{"formula": "In4AlP5", "sg": "R3m", "xc": "rev-vdW-DF2", "volume of the unit cell (hexagonal axes, 30 atoms) [Å³]": 758.0}